Calculated properties

crystal & symmetry & theory & remark & result \\
\hline
magnesium cobalt silicide Mg2CoSi2 & C2/m, monoclinic & r²SCAN & - & elastic stiffness constant C46 0.5 GPa \\
Ba-Sr-Ag-Bi compound BaSrAgBi & F-43m, cubic & r2SCAN+rVV10 & - & elastic stiffness constant C11 65.1 GPa; elastic stiffness constant C12 17.5 GPa; elastic stiffness constant C44 17.4 GPa \\
Rh-Ga-Al compound RhGaAl2 & Cmcm, orthorhombic & r²SCAN & - & elastic stiffness constant C44 56.9 GPa; elastic stiffness constant C55 81.3 GPa; elastic stiffness constant C66 67.4 GPa \\
Ca-Mn-Ir compound Ca2MnIr3 & R-3m, rhombohedral & r²SCAN & - & elastic stiffness constant C11 234 GPa; elastic stiffness constant C12 130 GPa; elastic stiffness constant C13 78.9 GPa; elastic stiffness constant C33 207 GPa; elastic stiffness constant C44 46.3 GPa; elastic stiffness constant C14 6.6 GPa \\
Rh-Sn compound Rh7Sn3 & C2/m, monoclinic & r²SCAN & - & elastic stiffness constant C46 5.2 GPa \\
V-W-Mo compound V3W3Mo & P-1, triclinic & r²SCAN & - & elastic stiffness constant C44 116 GPa; elastic stiffness constant C55 89.7 GPa; elastic stiffness constant C66 84.4 GPa; elastic stiffness constant C14 2.1 GPa; elastic stiffness constant C15 -36.2 GPa; elastic stiffness constant C16 -6.1 GPa \\
NiP2O7 & P-1, triclinic & r2SCAN+U & - & elastic stiffness constant C45 1.8 GPa; elastic stiffness constant C46 10.3 GPa; elastic stiffness constant C56 -2.0 GPa \\
C20H44Li2N4 & P-1, triclinic & r2SCAN+rVV10 & - & elastic stiffness constant C24 3.1 GPa; elastic stiffness constant C25 1.3 GPa; elastic stiffness constant C26 -1.6 GPa; elastic stiffness constant C34 0.8 GPa; elastic stiffness constant C35 -2.0 GPa; elastic stiffness constant C36 -0.7 GPa \\
V4Ir5Al & P4/mmm & r²SCAN & - & elastic stiffness constant C11 521 GPa; elastic stiffness constant C12 90.6 GPa; elastic stiffness constant C13 195 GPa; elastic stiffness constant C33 419 GPa; elastic stiffness constant C44 165 GPa; elastic stiffness constant C66 96.1 GPa \\
MgAg2GeTe4 & I-42m, tetragonal & r2SCAN+rVV10 & - & elastic stiffness constant C11 55.9 GPa; elastic stiffness constant C12 40.4 GPa; elastic stiffness constant C13 39.2 GPa; elastic stiffness constant C33 55.1 GPa; elastic stiffness constant C44 17.8 GPa; elastic stiffness constant C66 18.8 GPa \\
CaLa5Mg6 & Cmmm & r²SCAN & - & elastic stiffness constant C44 32.8 GPa; elastic stiffness constant C55 33.3 GPa; elastic stiffness constant C66 8.8 GPa \\
C8H7NdO9 & P-1, triclinic & r2SCAN+rVV10 & - & elastic stiffness constant C44 17.8 GPa; elastic stiffness constant C55 22.0 GPa; elastic stiffness constant C66 33.7 GPa; elastic stiffness constant C14 4.4 GPa; elastic stiffness constant C15 3.2 GPa; elastic stiffness constant C16 -2.8 GPa \\
strontium copper sulfide SrCu2S2 & Pnma, orthorhombic & r²SCAN & - & elastic stiffness constant C11 115 GPa; elastic stiffness constant C12 50.0 GPa; elastic stiffness constant C13 62.0 GPa; elastic stiffness constant C22 140 GPa; elastic stiffness constant C23 45.4 GPa; elastic stiffness constant C33 149 GPa \\
Hf-Rh-Ag compound Hf3Rh4Ag & R-3m, rhombohedral & r²SCAN & elastically unstable & elastic stiffness constant C11 263 GPa; elastic stiffness constant C12 181 GPa; elastic stiffness constant C13 135 GPa; elastic stiffness constant C33 294 GPa; elastic stiffness constant C44 7.3 GPa; elastic stiffness constant C14 -48.7 GPa \\
Sc-Mg-Rh-Pt compound ScMgRhPt & F-43m, cubic & r²SCAN & - & elastic stiffness constant C11 154 GPa; elastic stiffness constant C12 137 GPa; elastic stiffness constant C44 71.0 GPa \\
Pd-Pt-Bi compound PdPt2Bi4 & C2/m, monoclinic & r2SCAN+rVV10 & - & elastic stiffness constant C46 9.0 GPa \\
Eu4Na5Si4O16F & I-4, tetragonal & r²SCAN & - & elastic stiffness constant C11 155 GPa; elastic stiffness constant C12 78.0 GPa; elastic stiffness constant C13 69.9 GPa; elastic stiffness constant C33 189 GPa; elastic stiffness constant C44 50.5 GPa; elastic stiffness constant C66 38.6 GPa \\
Cs3Cr2Cl9 & P63/mmc & r2SCAN+U+rVV10 & - & elastic stiffness constant C11 31.1 GPa; elastic stiffness constant C12 11.8 GPa; elastic stiffness constant C13 7.4 GPa; elastic stiffness constant C33 30.7 GPa; elastic stiffness constant C44 8.0 GPa \\
Ti6C3ON2 & C2/m, monoclinic & r²SCAN & - & elastic stiffness constant C44 204 GPa; elastic stiffness constant C55 188 GPa; elastic stiffness constant C66 183 GPa; elastic stiffness constant C15 9.0 GPa; elastic stiffness constant C25 -2.9 GPa; elastic stiffness constant C35 -4.0 GPa \\
magnesium manganese rhodium arsenide Mg2MnRhAs2 & Ibam, orthorhombic & r²SCAN & - & elastic stiffness constant C44 40.8 GPa; elastic stiffness constant C55 29.8 GPa; elastic stiffness constant C66 47.3 GPa \\
Y-Hf-Pd compound YHfPd2 & P4/mmm, tetragonal & r²SCAN & - & elastic stiffness constant C11 158 GPa; elastic stiffness constant C12 97.2 GPa; elastic stiffness constant C13 97.9 GPa; elastic stiffness constant C33 160 GPa; elastic stiffness constant C44 27.6 GPa; elastic stiffness constant C66 44.0 GPa \\
Nb3TiC2As2 & P3m1, trigonal & r²SCAN & - & elastic stiffness constant C11 351 GPa; elastic stiffness constant C12 113 GPa; elastic stiffness constant C13 146 GPa; elastic stiffness constant C33 365 GPa; elastic stiffness constant C44 175 GPa; elastic stiffness constant C14 3.1 GPa \\
Y2Ge2Bi & P4/mbm, tetragonal & r²SCAN & - & elastic stiffness constant C11 87.6 GPa; elastic stiffness constant C12 80.8 GPa; elastic stiffness constant C13 48.3 GPa; elastic stiffness constant C33 131 GPa; elastic stiffness constant C44 22.6 GPa; elastic stiffness constant C66 12.4 GPa \\
Ni-Cu-Au compound NiCu5Au6 & Immm, orthorhombic & r²SCAN & - & elastic stiffness constant C44 72.9 GPa; elastic stiffness constant C55 19.9 GPa; elastic stiffness constant C66 71.2 GPa \\
yttrium nickel rhodium silicide Y2NiRh2Si3 & Amm2, orthorhombic & r²SCAN & - & elastic stiffness constant C44 76.3 GPa; elastic stiffness constant C55 73.7 GPa; elastic stiffness constant C66 108 GPa \\
LaIn2Bi & P4/mmm & r2SCAN+rVV10 & - & elastic stiffness constant C11 79.3 GPa; elastic stiffness constant C12 47.4 GPa; elastic stiffness constant C13 42.4 GPa; elastic stiffness constant C33 76.0 GPa; elastic stiffness constant C44 32.4 GPa; elastic stiffness constant C66 28.0 GPa \\
AgVP2O7 & P21/c & r2SCAN+U & - & elastic stiffness constant C11 180 GPa; elastic stiffness constant C12 71.0 GPa; elastic stiffness constant C13 76.9 GPa; elastic stiffness constant C22 111 GPa; elastic stiffness constant C23 68.6 GPa; elastic stiffness constant C33 165 GPa \\
calcium yttrium selenide Ca6YSe8 & Fm-3m, cubic & r2SCAN+rVV10 & - & elastic stiffness constant C11 101 GPa; elastic stiffness constant C12 18.8 GPa; elastic stiffness constant C44 16.2 GPa \\
LaTi2Sn & Cmcm & r²SCAN & - & elastic stiffness constant C11 99.6 GPa; elastic stiffness constant C12 60.0 GPa; elastic stiffness constant C13 53.3 GPa; elastic stiffness constant C22 98.1 GPa; elastic stiffness constant C23 61.9 GPa; elastic stiffness constant C33 104 GPa \\
gammaII-FeLi2SiO4 & - & r2SCAN+U & - & elastic stiffness constant C44 57.9 GPa; elastic stiffness constant C55 40.6 GPa; elastic stiffness constant C66 45.2 GPa \\
Hf-Pt-Ga compound HfPt9Ga2 & P4/mmm, tetragonal & r²SCAN & - & elastic stiffness constant C11 327 GPa; elastic stiffness constant C12 196 GPa; elastic stiffness constant C13 196 GPa; elastic stiffness constant C33 327 GPa; elastic stiffness constant C44 96.2 GPa; elastic stiffness constant C66 100 GPa \\
Zn2P2S6 & P-1, triclinic & r2SCAN+rVV10 & - & elastic stiffness constant C24 1.0 GPa; elastic stiffness constant C25 1.7 GPa; elastic stiffness constant C26 -2.3 GPa; elastic stiffness constant C34 1.3 GPa; elastic stiffness constant C35 1.9 GPa; elastic stiffness constant C36 2.5 GPa \\